PET-OMat-S (machine-learned potential) predicts that Y4Au2InGa (space group #166) has a V/N of 24.4 Å^3/atom.